Computed values

Q: What does r²SCAN+U give for MgCrF$_5$ (No. 15)?
A: The site moments (Cr) is 2.38 μB.

Q: What does r²SCAN+rVV10 give for Ag3RuCl8 (C222, no. 21)?
A: The site moments (Ru) is 1.15 μB.